Within PET-OMAD-S (machine-learned potential), rhombohedral TaSi4C5 [R3m] is found to have a cell volume V (hexagonal axes) of 333.3 Å³, a number of atoms in the cell of 30 and a volume per atom of 11.11 Å³.

monoclinic Tl2Zn3Cl8 [C2/m] was studied in r2SCAN+rVV10, where its cell volume V (26 atoms) equals 717.3 Å³ and its volume per atom equals 27.59 Å³.

tetragonal WPdNi6 [P4/mmm] was studied in DFT (PBEsol), where its cell volume V equals 92.02 Å³ and its number of atoms in the cell equals 8.

tetragonal Zn2PI [I-42d] was studied in r2SCAN meta-GGA, where its cell volume V (Z = 4) equals 411.4 Å³ and its volume per atom equals 25.71 Å³.

Within CHGNet 0.3.0 (machine-learned potential), hexagonal SiGe [P-6m2] is found to have a cell volume V of 176.3 Å³ and a number of formula units Z of 4.

Within r2SCAN meta-GGA, trigonal RbBa2Bi3O9 [P-3m1] is found to have a cell volume V (15 atoms) of 241.5 Å³.

Within DFT (PBEsol), tetragonal RuPtNiAl3 [P4mm] is found to have a cell volume V of 78.41 Å³, a number of atoms in the cell of 6 and a volume per atom of 13.07 Å³.

orthorhombic Cu2MgGeSe4 [Pmn21] was studied in HSE06 hybrid DFT, where its cell volume V (16 atoms) equals 367.2 Å³.

Within DFT (PBEsol), rhombohedral CdMgTe2 [R3m] is found to have a cell volume V (hexagonal axes) of 405.6 Å³ and a number of atoms in the cell of 12.

SrCaAg [Cmcm] was studied in r2SCAN meta-GGA, where its cell volume V equals 439.1 Å³ and its number of atoms in the cell equals 12.

B1 CsF was studied in revPBE, where its cell volume V (Z = 4) equals 248.2 Å³ and its volume per atom equals 31.03 Å³.

Within DFT-LDA, tetragonal YRhSi [P4/nmm] is found to have a cell volume V of 107.5 Å³, a number of formula units Z of 2 and a volume per atom of 17.92 Å³.

monoclinic Zr3SnSi4S2O14 [Pm] was studied in MACE-MPA-0 (machine-learned potential), where its cell volume V equals 310.4 Å³ and its number of formula units Z equals 1.

hexagonal Rh6PbGe4 [P-6m2] was studied in r2SCAN meta-GGA, where its cell volume V (Z = 1) equals 171.5 Å³.

Ca2CuRuO6 [P21/c] was studied in r2SCAN+U, where its cell volume V (Z = 2) equals 222.4 Å³.

Within vdW-DF, rhombohedral Na2BaSnBr6 [R3] is found to have a cell volume V (hexagonal axes) of 1097 Å³ and a number of formula units Z of 3.

monoclinic KNiO2 [C2/c] was studied in r2SCAN+U, where its cell volume V equals 284.8 Å³ and its number of atoms in the cell equals 16.

tetragonal SmCu4Al8 [I4/mmm] was studied in r2SCAN meta-GGA, where its cell volume V (Z = 2) equals 392.9 Å³ and its volume per atom equals 15.11 Å³.

Within DFT (PBEsol), PbGe [F-43m] is found to have a cell volume V of 256.2 Å³, a number of atoms in the cell of 8 and a volume per atom of 32.03 Å³.

rhombohedral Ti3Mo3Cu7 [R3m] was studied in DFT-LDA, where its cell volume V (hexagonal axes, Z = 3) equals 500.6 Å³ and its volume per atom equals 12.83 Å³.

Ca4U2O9 [P3c1] was studied in r2SCAN meta-GGA, where its cell volume V equals 443.7 Å³ and its number of formula units Z equals 2.

Within r2SCAN meta-GGA, hexagonal CdS [P63mc] is found to have a cell volume V of 204.2 Å³ and a number of atoms in the cell of 8.

Within optB86b-vdW, monoclinic PbS3 [P21/m] is found to have a cell volume V of 202.2 Å³ and a number of atoms in the cell of 8.

Within DFT (PBEsol), tetragonal Na2TeO4 [I4/mmm] is found to have a cell volume V of 184.0 Å³, a number of atoms in the cell of 14 and a volume per atom of 13.14 Å³.

monoclinic RbLu2TaO6 [P21] was studied in r2SCAN+rVV10, where its cell volume V (Z = 2) equals 263.8 Å³ and its volume per atom equals 13.19 Å³.

Within HSE06+D3(BJ), trigonal Pt2S3Te [P3m1] (remark: doubtful: it relaxed to a cell whose proportions differ from the given one's by over 8%) is found to have a cell volume V of 108.8 Å³ and a number of atoms in the cell of 6.

Within DFT (PBEsol), cubic Rb2CuRhF6 [Fm-3m] is found to have a cell volume V of 566.5 Å³ and a number of formula units Z of 4.

orthorhombic HfZr3O8 [Pmm2] was studied in PET-MAD-S 1.6+D3(BJ) (machine-learned potential), where its cell volume V equals 133.7 Å³ and its number of formula units Z equals 1.

Within r2SCAN meta-GGA, tetragonal CrB [I41/amd] is found to have a cell volume V (16 atoms) of 131.8 Å³.

Within rigid-ion Morse (force field), SrZnGe2O6 [R-3] is found to have a cell volume V (hexagonal axes) of 404.5 Å³ and a number of atoms in the cell of 30.

tetragonal RhIn2 [P4/mmm] was studied in DFT (PBEsol), where its cell volume V (3 atoms) equals 62.30 Å³.

Within HSE06 hybrid DFT, monoclinic InGaS2 [P21/m] is found to have a cell volume V (8 atoms) of 233.0 Å³.